Task: estimate the r2SCAN+rVV10 result for C$_{15}$H$_{16}$N$_2$S (space group P$\bar{1}$, #2).
Answer: electrons per atom (filled shells, S 3p) 4.4 and band centre from the valence band top (filled shells, S 3p) -1.14 eV

Q: What does DFT (r2SCAN) give for the Co-Ni-Rh-Ir compound Co$_4$NiRhIr$_2$ (space group P4/mmm, #123)?
A: The electrons per atom (filled shells, Ir 5d) is 8.1 and the band centre from the Fermi level (filled shells, Ir 5d) is -3.32 eV.

Task: estimate the DFT (r2SCAN) result for K6ZnO4 (space group P63mc).
Answer: electrons per atom (filled shells, K 3p) 6.0, band centre from the valence band top (filled shells, K 3p) -13.30 eV, electrons per atom (filled shells, Zn 3d) 10, band centre from the valence band top (filled shells, Zn 3d) -4.40 eV, electrons per atom (filled shells, O 2p) 5.4 and band centre from the valence band top (filled shells, O 2p) -0.69 eV

Q: What does r2SCAN+rVV10 give for BiGe$_2$Te$_4$ (space group Cmcm, #63)?
A: The electrons per atom (filled shells, Bi 6s) is 2.0, the band centre from the Fermi level (filled shells, Bi 6s) is -10.99 eV, the electrons per atom (filled shells, Bi 6p) is 2.7, the band centre from the Fermi level (filled shells, Bi 6p) is -3.34 eV, the electrons per atom (filled shells, Ge 4s) is 1.8 and the band centre from the Fermi level (filled shells, Ge 4s) is -7.63 eV.

Task: estimate the r2SCAN+U result for UCeBr2Cl4 (space group No. 6).
Answer: electrons per atom (filled shells, Ce 5d) 1.5, electrons per atom (filled shells, Ce 4f) 1.2, band centre from the valence band top (filled shells, Ce 4f) -1.28 eV, electrons per atom (filled shells, U 6d) 1.6, electrons per atom (filled shells, U 5f) 3.2 and band centre from the valence band top (filled shells, U 5f) -0.10 eV

Q: What does DFT (r2SCAN) give for LiCaLaS$_3$ (lithium calcium lanthanum sulfide) (space group Pnma, #62)?
A: The electrons per atom (filled shells, La 5d) is 1.8, the electrons per atom (filled shells, La 4f) is 0.2, the band centre from the valence band top (filled shells, La 4f) is -1.23 eV, the electrons per atom (filled shells, S 3p) is 5.1 and the band centre from the valence band top (filled shells, S 3p) is -1.70 eV.

Q: What does DFT (r2SCAN) give for Ga$_8$As$_7$N (space group F$\bar{4}$3m, #216)?
A: The electrons per atom (filled shells, As 4p) is 3.6, the band centre from the Fermi level (filled shells, As 4p) is -3.02 eV, the electrons per atom (filled shells, N 2p) is 4.1 and the band centre from the Fermi level (filled shells, N 2p) is -4.22 eV.

Q: What does r2SCAN+U give for Tl3Cu2CrF9 (space group C2/m)?
A: The electrons per atom (filled shells, Tl 6s) is 1.9, the band centre from the Fermi level (filled shells, Tl 6s) is -3.98 eV, the electrons per atom (filled shells, Tl 6p) is 0.5, the band centre from the Fermi level (filled shells, Tl 6p) is -5.44 eV, the electrons per atom (filled shells, Cu 3d) is 9.5 and the band centre from the Fermi level (filled shells, Cu 3d) is -2.87 eV.

Q: What does DFT (r2SCAN) give for the La-Mg-Pd-Ag compound LaMgPdAg (space group R3m, #160)?
A: The electrons per atom (filled shells, La 5d) is 2.4, the band centre from the Fermi level (filled shells, La 5d) is -2.06 eV, the electrons per atom (filled shells, La 4f) is 0.1, the band centre from the Fermi level (filled shells, La 4f) is -2.16 eV, the electrons per atom (filled shells, Pd 4d) is 9.4 and the band centre from the Fermi level (filled shells, Pd 4d) is -3.08 eV.

Q: What does DFT (r2SCAN) give for TiTa2S4 (space group C2/m)?
A: The electrons per atom (filled shells, Ti 3d) is 2.8, the band centre from the Fermi level (filled shells, Ti 3d) is -2.48 eV, the electrons per atom (filled shells, Ta 5d) is 4.0, the band centre from the Fermi level (filled shells, Ta 5d) is -3.40 eV, the electrons per atom (filled shells, S 3p) is 4.5 and the band centre from the Fermi level (filled shells, S 3p) is -4.72 eV.

Q: What does r2SCAN+rVV10 give for La$_4$SnSbTe$_2$ (space group P2/m, #10)?
A: The electrons per atom (filled shells, Sn 5p) is 3.0, the band centre from the Fermi level (filled shells, Sn 5p) is -1.30 eV, the electrons per atom (filled shells, Sb 5s) is 1.5, the band centre from the Fermi level (filled shells, Sb 5s) is -9.17 eV, the electrons per atom (filled shells, Sb 5p) is 3.7 and the band centre from the Fermi level (filled shells, Sb 5p) is -2.31 eV.

Task: estimate the DFT (r2SCAN) result for CeNiB4 (space group I4/mmm).
Answer: electrons per atom (filled shells, Ce 5d) 2.2, band centre from the Fermi level (filled shells, Ce 5d) -3.74 eV, electrons per atom (filled shells, Ce 4f) 1.0, band centre from the Fermi level (filled shells, Ce 4f) -1.04 eV, electrons per atom (filled shells, Ni 3d) 8.6 and band centre from the Fermi level (filled shells, Ni 3d) -2.58 eV

Task: estimate the DFT (r2SCAN) result for CaAu$_6$Ge$_2$ (calcium gold germanide) (space group P4/mmm, #123).
Answer: electrons per atom (filled shells, Au 5d) 9.7, band centre from the Fermi level (filled shells, Au 5d) -4.63 eV, electrons per atom (filled shells, Ge 4s) 1.5, band centre from the Fermi level (filled shells, Ge 4s) -9.47 eV, electrons per atom (filled shells, Ge 4p) 3.3 and band centre from the Fermi level (filled shells, Ge 4p) -3.99 eV

Q: What does r2SCAN+rVV10 give for NH$_2$TeF$_5$ (space group P2$_1$, #4)?
A: The electrons per atom (filled shells, Te 5p) is 1.1, the band centre from the valence band top (filled shells, Te 5p) is -6.31 eV, the electrons per atom (filled shells, F 2p) is 5.5 and the band centre from the valence band top (filled shells, F 2p) is -3.70 eV.

Q: What does DFT (r2SCAN) give for the La-Pd-Au-Al compound La$_2$PdAu$_3$Al$_4$ (space group P$\bar{4}$m2, #115)?
A: The electrons per atom (filled shells, Au 5d) is 9.5, the band centre from the Fermi level (filled shells, Au 5d) is -5.49 eV, the electrons per atom (filled shells, Al 3p) is 2.2 and the band centre from the Fermi level (filled shells, Al 3p) is -2.91 eV.

Task: estimate the r2SCAN+rVV10 result for the La-Sn-Bi compound La$_5$SnBi$_4$ (space group I4/m, #87).
Answer: electrons per atom (filled shells, La 5d) 2.0, electrons per atom (filled shells, La 4f) 0.1, band centre from the Fermi level (filled shells, La 4f) -0.88 eV, electrons per atom (filled shells, Sn 5s) 1.4, band centre from the Fermi level (filled shells, Sn 5s) -6.29 eV and electrons per atom (filled shells, Sn 5p) 3.0

Task: estimate the DFT (r2SCAN) result for RuTeSe (space group Fdd2, #43).
Answer: electrons per atom (filled shells, Se 4p) 4.2 and band centre from the valence band top (filled shells, Se 4p) -3.97 eV

Q: What does r2SCAN+U give for NH4Cu(HSeO3)2Cl (space group Pnma)?
A: The electrons per atom (filled shells, Se 4p) is 2.1, the band centre from the valence band top (filled shells, Se 4p) is -4.99 eV, the electrons per atom (filled shells, Cl 3p) is 5.7, the band centre from the valence band top (filled shells, Cl 3p) is -0.49 eV, the electrons per atom (filled shells, O 2p) is 4.9 and the band centre from the valence band top (filled shells, O 2p) is -3.25 eV.

Q: What does r2SCAN+rVV10 give for C$_{28}$H$_{18}$Eu$_2$N$_4$O$_{16}$S$_2$ (space group P$\bar{1}$, #2)?
A: The electrons per atom (filled shells, S 3p) is 1.4 and the band centre from the Fermi level (filled shells, S 3p) is -6.91 eV.

Task: estimate the r2SCAN+rVV10 result for C$_{30}$H$_{26}$N$_8$NiO$_4$S$_6$ (space group P$\bar{1}$, #2).
Answer: electrons per atom (filled shells, Ni 3d) 8.7, band centre from the valence band top (filled shells, Ni 3d) -1.40 eV, electrons per atom (filled shells, C 2p) 2.5, band centre from the valence band top (filled shells, C 2p) -6.39 eV, electrons per atom (filled shells, O 2p) 4.3 and band centre from the valence band top (filled shells, O 2p) -5.32 eV

Q: What does DFT (r2SCAN) give for Hf$_2$C (hafnium carbide) (space group R$\bar{3}$m, #166)?
A: The electrons per atom (filled shells, Hf 5d) is 2.9, the band centre from the Fermi level (filled shells, Hf 5d) is -2.57 eV, the electrons per atom (filled shells, C 2p) is 3.3 and the band centre from the Fermi level (filled shells, C 2p) is -3.76 eV.

Task: estimate the DFT (r2SCAN) result for Y4ScAg5 (space group P4/mmm).
Answer: electrons per atom (filled shells, Y 4d) 2.1, band centre from the Fermi level (filled shells, Y 4d) -1.91 eV, electrons per atom (filled shells, Sc 3d) 1.8, band centre from the Fermi level (filled shells, Sc 3d) -1.66 eV, electrons per atom (filled shells, Ag 4d) 9.7 and band centre from the Fermi level (filled shells, Ag 4d) -5.25 eV

Q: What does r2SCAN+U give for LiLaNp$_2$O$_8$ (lithium lanthanum neptunium oxide) (space group Cmmm, #65)?
A: The electrons per atom (filled shells, Np 5f) is 3.6, the band centre from the valence band top (filled shells, Np 5f) is -1.55 eV, the electrons per atom (filled shells, O 2p) is 4.5 and the band centre from the valence band top (filled shells, O 2p) is -2.27 eV.

Task: estimate the DFT (r2SCAN) result for Ag5Zn4Sn (space group P4/mmm).
Answer: electrons per atom (filled shells, Ag 4d) 9.9, band centre from the Fermi level (filled shells, Ag 4d) -5.31 eV, electrons per atom (filled shells, Zn 3d) 10, band centre from the Fermi level (filled shells, Zn 3d) -7.82 eV, electrons per atom (filled shells, Sn 5s) 1.6 and band centre from the Fermi level (filled shells, Sn 5s) -7.06 eV

Task: estimate the r2SCAN+U result for KNp$_3$O$_9$ (potassium neptunium oxide) (space group P1, #1).
Answer: electrons per atom (filled shells, K 3p) 6.0, band centre from the valence band top (filled shells, K 3p) -13.12 eV, electrons per atom (filled shells, Np 6d) 1.6, band centre from the valence band top (filled shells, Np 6d) -3.91 eV, electrons per atom (filled shells, Np 5f) 3.6 and band centre from the valence band top (filled shells, Np 5f) -2.06 eV

Q: What does DFT (r2SCAN) give for CsPTeO$_5$ (space group P$\bar{1}$, #2)?
A: The electrons per atom (filled shells, Cs 5p) is 6.0, the band centre from the valence band top (filled shells, Cs 5p) is -6.08 eV, the electrons per atom (filled shells, P 3p) is 1.1, the band centre from the valence band top (filled shells, P 3p) is -4.97 eV, the electrons per atom (filled shells, Te 5s) is 1.5 and the band centre from the valence band top (filled shells, Te 5s) is -8.16 eV.

Task: estimate the DFT (r2SCAN) result for Ni3PtGa4 (space group R3).
Answer: electrons per atom (filled shells, Ni 3d) 8.9, band centre from the Fermi level (filled shells, Ni 3d) -1.84 eV, electrons per atom (filled shells, Pt 5d) 8.9, band centre from the Fermi level (filled shells, Pt 5d) -4.10 eV, electrons per atom (filled shells, Ga 4s) 1.1 and band centre from the Fermi level (filled shells, Ga 4s) -7.09 eV

Task: estimate the DFT (r2SCAN) result for Mg2Rh2P (space group P4/mbm).
Answer: electrons per atom (filled shells, Rh 4d) 8.6, band centre from the Fermi level (filled shells, Rh 4d) -3.21 eV, electrons per atom (filled shells, P 3p) 3.7 and band centre from the Fermi level (filled shells, P 3p) -5.28 eV

Q: What does DFT (r2SCAN) give for U$_3$Fe$_2$Ge$_7$ (uranium iron germanide) (space group Cmmm, #65)?
A: The electrons per atom (filled shells, Ge 4s) is 1.3, the band centre from the Fermi level (filled shells, Ge 4s) is -8.70 eV, the electrons per atom (filled shells, Ge 4p) is 2.6 and the band centre from the Fermi level (filled shells, Ge 4p) is -3.20 eV.

Task: estimate the DFT (r2SCAN) result for the Ba-Ag-Au compound Ba$_3$AgAu$_2$ (space group Cmmm, #65).
Answer: electrons per atom (filled shells, Ba 5p) 6.0, band centre from the Fermi level (filled shells, Ba 5p) -14.36 eV, electrons per atom (filled shells, Ag 4d) 9.9, band centre from the Fermi level (filled shells, Ag 4d) -4.97 eV, electrons per atom (filled shells, Au 5d) 9.9 and band centre from the Fermi level (filled shells, Au 5d) -4.55 eV

Q: What does DFT (r2SCAN) give for the Ca-Pt-Al compound CaPtAl$_6$ (space group P4/mmm, #123)?
A: The electrons per atom (filled shells, Pt 5d) is 9.1, the band centre from the Fermi level (filled shells, Pt 5d) is -4.57 eV, the electrons per atom (filled shells, Al 3p) is 2.3 and the band centre from the Fermi level (filled shells, Al 3p) is -3.28 eV.

Task: estimate the DFT (r2SCAN) result for Y$_5$ZnSi$_2$ (yttrium zinc silicide) (space group I4/mcm, #140).
Answer: electrons per atom (filled shells, Y 4d) 2.1, band centre from the Fermi level (filled shells, Y 4d) -1.58 eV, electrons per atom (filled shells, Zn 3d) 9.9, band centre from the Fermi level (filled shells, Zn 3d) -6.81 eV, electrons per atom (filled shells, Si 3p) 3.1 and band centre from the Fermi level (filled shells, Si 3p) -2.51 eV